Calculated properties

According to r²SCAN, Ca2Pt4Zn3Al in P-4m2 has an average QTAIM charge of Ca of 1.47 e, an average QTAIM charge of Pt of -1.45 e, an average QTAIM charge of Zn of 0.33 e and an average QTAIM charge of Al of 1.87 e. According to r²SCAN+rVV10, Rh3Au2Bi8 in Cmmm has a CIELAB lightness L* of 81, a redness (a*) of 1, a b* (CIELAB color) of 2 and a C* (CIELAB color) of 2.